DFT results

CsHClF in Ima2, #46 by r²SCAN => magnetization M 0.00 Bohr magnetons per atom
RbBa2LuS4 in Cmmm, #65 by r2SCAN+rVV10 => magnetization M 0.00 Bohr magnetons per atom
V2OF5 in P1, #1 by r2SCAN+rVV10 => magnetization M 0.38 Bohr magnetons per atom
GdCo3NiB4 in Pmn2_1, #31 by r²SCAN => magnetization M 0.00 Bohr magnetons per atom
NdMg in Pm-3m, #221 by r²SCAN (remark: 4f moments left out) => magnetization M 0.00 Bohr magnetons per atom
CsGaSbBr7 in Cmc2_1, #36 by r2SCAN+rVV10 => magnetization M 0.00 Bohr magnetons per atom
Sr3ScSbSe3 in P4/mmm, #123 by r2SCAN+rVV10 => magnetization M 0.00 Bohr magnetons per atom
Ta3Te2Se4 in C2/m, #12 by vdW-DF-cx => magnetization M 0.00 Bohr magnetons per atom
La2C2Cl in C2/c, #15 by r2SCAN+rVV10 => magnetization M 0.00 Bohr magnetons per atom
SrNb3Sn5 in P6/mmm by r²SCAN => magnetization M 0.00 Bohr magnetons per atom
TcCl2F2 in P-42_1m, #113 by r²SCAN => magnetization M 0.00 Bohr magnetons per atom
Sr2Cu3Ga in P6/mmm, #191 by r²SCAN => magnetization M 0.00 Bohr magnetons per atom
Nb2SiAs in P6_3/mmc, #194 by r²SCAN => magnetization M 0.00 Bohr magnetons per atom
LaRu3Ge2 in P6/mmm by r²SCAN => magnetization M 0.00 Bohr magnetons per atom
Bi2CrS4Cl in C2/m, #12 by r2SCAN+rVV10 => magnetization M 0.00 Bohr magnetons per atom
PdTc(SO4)3 in R-3, #148 by r²SCAN => magnetization M 0.00 Bohr magnetons per atom